Calculated properties

Q: What does r²SCAN give for the iridium boride Ir₂B [P2₁/m, #11]?
A: The magnetic moment per formula unit is 0.00 μB.

Q: What does r2SCAN+rVV10 give for Rb₂Al₂Se₃S [Cm, #8]?
A: The total magnetic moment is 0.00 μB/formula unit.

Task: estimate the r2SCAN+rVV10 result for intermetallic Li₃IrPt₄ [P3m1, #156].
Answer: total magnetic moment 0.00 μB per formula unit

Q: What does PBEsol give for intermetallic Co₃Fe₂Pt [Pmm2, #25] (remark: another spin order may be lower)?
A: The magnetic moment per formula unit is 10.37 μB.

Q: What does r2SCAN+rVV10 give for the potassium thallium gold iodide KTlAu₂I₄ [I422, #97]?
A: The total magnetic moment per formula unit is 0.00 μB.

Q: What does PBE give for the titanium manganese boride Ti₆Mn₆B [Fd3̄m, #227] (remark: another spin order may be lower)?
A: The total magnetic moment is 3.94 μB per formula unit.

Task: estimate the r²SCAN result for the niobium vanadium oxide Nb₃VO₄ [Pm3̄n, #223].
Answer: total moment μ_tot 1.42 μB per formula unit

Q: What does r²SCAN give for intermetallic Co₇Ru [I4/mmm, #139] (remark: another spin order may be lower)?
A: The total magnetic moment is 14.92 μB per formula unit.

Task: estimate the r²SCAN result for Mg2ZrCr [P21/m].
Answer: magnetic moment 0.00 μB/formula unit

Q: What does LAK give for MoVS₂Se₂ [P3m1, #156] (remark: another spin order may be lower)?
A: The magnetic moment is 0.90 μB per formula unit.

Task: estimate the HSE06 result for the cesium tantalum sulfide Cs₃TaS₄ [I4̄3m, #217].
Answer: total moment μ_tot 0.00 μB per formula unit

Q: What does r²SCAN give for chromium diphosphide (CrP₂) [C2/c, #15]?
A: The total magnetic moment per formula unit is 0.00 μB.

Q: What does r2SCAN+rVV10 give for the zirconium ruthenium phosphide ZrRuP₂ [P6₃/mmc, #194] (remark: the magnetic order is undecided)?
A: The total magnetic moment per formula unit is 0.06 μB.

Q: What does PBEsol give for MnCoCd2 [P4/mmm] (remark: another spin order may be lower)?
A: The net magnetic moment is 4.88 μB/formula unit.

Task: estimate the TPSS result for the potassium iron sulfide KFe₂S₆ [Fd3̄m, #227] (remark: not the ground state).
Answer: total magnetic moment 4.04 μB/formula unit

Task: estimate the r2SCAN+rVV10 result for the niobium rhenium oxide NbReO₆ [C2, #5].
Answer: net moment 0.00 μB/formula unit

Q: What does r2SCAN+D4 give for GeSe [R-3m]?
A: The total magnetic moment per formula unit is 0.00 μB.

Q: What does r2SCAN+U give for MgFeCrO4 [Imma]?
A: The net moment is 2.00 μB/formula unit.

Task: estimate the r²SCAN result for the silver indium aluminum oxide Ag₂InAlO₄ [Pc, #7].
Answer: total spin moment 0.00 μB per formula unit

Task: estimate the r²SCAN result for the zirconium ruthenium telluride Zr₆RuTe₂ [P6̄2m, #189].
Answer: magnetic moment 0.00 μB/formula unit

Task: estimate the r²SCAN result for intermetallic FeRh₃Ga₄ [P4/mmm, #123].
Answer: magnetic moment 0.00 μB per formula unit

Task: estimate the r²SCAN result for the mercury zinc oxide HgZn₃O₄ [Pmn2₁, #31].
Answer: net magnetic moment 0.00 μB/formula unit

Task: estimate the PBE result for Ni3Rh4Cu [P-4m2].
Answer: magnetic moment 0.00 μB per formula unit

Task: estimate the PBE0 result for the cesium lithium aluminum fluoride Cs₂LiAlF₆ [Fm3̄m, #225].
Answer: magnetic moment per formula unit 0.00 μB

Task: estimate the r²SCAN result for SrNi2N2 [I41/amd].
Answer: total spin moment per formula unit 0.00 μB

Task: estimate the r²SCAN result for the tungsten oxide W₃O₅ [P2₁/c, #14].
Answer: magnetic moment 0.00 μB per formula unit

Task: estimate the HSE06 result for Cr2Se2ClI [Pmm2].
Answer: magnetic moment 6.0 μB/formula unit

Task: estimate the r²SCAN result for the copper phosphide Cu₂P [Fm3̄m, #225].
Answer: total spin moment per formula unit 0.00 μB

Q: What does PBEsol give for TiTa2Nb2N6 [C2/m]?
A: The net moment is 0.00 μB/formula unit.

Task: estimate the BLYP result for berthierite (FeSb₂S₄) [Pnma, #62] (remark: it relaxed far from the starting structure; in its own antiferromagnetic order).
Answer: total spin moment 0.00 μB per formula unit

Q: What does r²SCAN give for the strontium nickel zinc fluoride Sr₂Ni₂Zn₅F₁₈ [P1̄, #2] (remark: another spin order may be lower)?
A: The magnetic moment is 4.00 μB per formula unit.

Task: estimate the r²SCAN result for CuGe₂N₃ [Cmc2₁, #36].
Answer: net magnetic moment 0.00 μB per formula unit